Simulation summary

crystal; symmetry; method; unsigned on-site spin magnetic moment (Fe, w/ SOC) [μB]
FeO4Sb; I-4m2; r2SCAN+U; 3.97